First-principles data

When CaGa2(SeO3)4 (P-1) is calculated with DFT (r2SCAN), the r²SCAN bandgap excluding SOC is 4.68 eV.
We ran DFT (r2SCAN) on Rb5KI6 (C2/m) and found that its r²SCAN bandgap excluding SOC is 4.55 eV.
When K2Ga2Se3 (C2/m) is calculated with DFT (r2SCAN), the r²SCAN bandgap excluding SOC is 1.73 eV.
We ran DFT (r2SCAN) on YCuSnS3 (Cmcm) and found that its r²SCAN bandgap excluding SOC is 1.48 eV.